DFT results

| compound | symmetry | theory | colour CIELAB (L*) | colour CIELAB (a*) | colour CIELAB (b*) | colour CIELAB (C*) |
|---|---|---|---|---|---|---|
| intermetallic PdAg4Au2 | Cmmm | r²SCAN | 82 | 3 | 10 | 10 |
| VW2Cr | P4/mmm | r²SCAN | 80 | -1 | 0.00 | 1 |
| lanthanum iron carbide (LaFe2C2) | Fddd | r²SCAN | 76 | 0.00 | 3 | 3 |
| Pt8CuGa2 | C2/m | r²SCAN | 84 | 0.00 | 6 | 6 |